crystal  symmetry  case  functional  Os Mössbauer isomer shift with respect to the ¹⁸⁹Ir source [mm/s]  signed quadrupole coupling constant (QCC) of Os [mm/s]
cubic AlLiNbOs  F-43m, no. 216  recoil-free γ-ray resonance absorption by osmium-189  r²SCAN  -1.24  0.00